First-principles data

Cd4 O5 Sn1 (space group I4) | MACE-MPA-0 (machine-learned potential) | unit cell volume (20 atoms) 285.5 Å³
Fe3 La1 Si2 (space group P6/mmm) | DFT-PBE | volume of the conventional unit cell 90.20 Å³ | number of atoms in the cell 6
Hg2Zn3S5 (space group R3m) | vdW-DF3-opt1 | unit cell volume (hexagonal axes) 652.0 Å³ | number of formula units Z 3
Ge1 O4 Si1 (space group Cmmm) | PET-OMAD-S (machine-learned potential) | unit cell volume 103.4 Å³ | number of formula units Z 2
C4 N4 Pt1 Zn1 (space group I4/mmm) | DFT-r2SCAN | volume of the unit cell 360.4 Å³ | number of atoms in the cell 20
Sr2CuAg2 (space group C2/m) | DFT-r2SCAN | unit cell volume (20 atoms) 546.4 Å³
La1 Se2 Sr1 (space group P4/mmm) | r²SCAN+rVV10 | cell volume (Z = 1) 115.8 Å³
Li1 O12 Sb4 Tl3 (space group P3) | DFT-r2SCAN | unit cell volume (20 atoms) 350.4 Å³
α-ThSi2-type LaSi₂ | DFT-r2SCAN | cell volume V 261.5 Å³ | number of formula units Z 4 | volume per atom 21.79 Å³
Ag3 S2 Ta1 Te2 (space group C2) | DFT-HSE06 | unit cell volume (16 atoms) 447.9 Å³ | volume per atom 27.99 Å³
Cs2PdO2 (space group Cmc21) | DFT-HSE06 | volume of the unit cell 416.3 Å³ | number of formula units Z 4
Ba2 O5 Rb1 Ta1 (space group Immm) | optB88-vdW | unit cell volume (18 atoms) 321.8 Å³